Formula & Space group & Functional & Unit cell volume (Z = 2) [Å³] & Volume per atom [Å³] \\
\hline
triclinic Cs4CoFe4AlGe6O24 & P-1 & r²SCAN+U & 1398 & 17.48 \\